Computed values

Calculations on P63mc InN(11-20) on P4mm BaTiO3(110) with HSE06 (remark: this method missed its lab check) yield a valence offset (film less substrate) of 1.62 eV and a conduction offset (film less substrate) of -0.97 eV. Calculations on Be$_6$SnTe$_8$ in P$\bar{4}$2m with r2SCAN+rVV10 yield a formation energy of -0.38 eV/atom. With r2SCAN+U+rVV10, we obtain for KPbCoCl$_5$ in C2/c a volume of 30.0 Å³/atom. In experiments on BaMgF4 (Cmc21), the bulk modulus is 60.65 GPa (orthorhombic, 293 K, adiabatic, Hill average of measured single-crystal constants, ultrasonic pulse). Calculations on BaMgF$_4$ in Cmc2$_1$ with r²SCAN yield a bulk modulus of 61 GPa. Calculations on ScAl2Si in Cmcm with PBEsol yield a formation energy of -0.40 eV/atom. Calculations on Ti$_6$Co$_2$N in P2$_1$/c with r²SCAN yield a resistivity times mean free path along worst axis of 35.0 ×10⁻¹⁶ Ω m². Calculations on HfZrO$_4$ in I4$_1$md with r²SCAN yield a hole Frohlich coupling of 3.44, a hole polaron binding of 298 meV, a hole polaron mass of 4.2 m_e and a mean longitudinal polar phonon of 83 meV. With r2SCAN+rVV10, we obtain for a self-trapped hole (STH) in InSb$_2$S$_4$Cl in C2/m (remark: no self-trapped carrier was found) a trapping energy of 0.00 eV.